We ran r2SCAN meta-GGA on La<sub>2</sub>Ag<sub>4</sub>Zn<sub>3</sub>Al in P-4m2 and found that its ħω_p is 4.04 eV, its root-mean-square Fermi velocity is 4.31 ×10⁵ m/s, its ρ·λ is 13.8 ×10⁻¹⁶ Ω m², its minimum plasma frequency is 3.13 eV, its largest principal value of ω<sub>p</sub> is 4.43 eV and its best-axis ρλ is 11.4 ×10⁻¹⁶ Ω m².
We ran r2SCAN meta-GGA on AgPdSe4 in P2/m and found that its ħω_p is 3.64 eV, its root-mean-square Fermi velocity is 5.09 ×10⁵ m/s, its ρ·λ is 20.2 ×10⁻¹⁶ Ω m², its minimum plasma frequency is 2.07 eV, its largest principal value of ω<sub>p</sub> is 4.24 eV and its best-axis ρλ is 15.1 ×10⁻¹⁶ Ω m².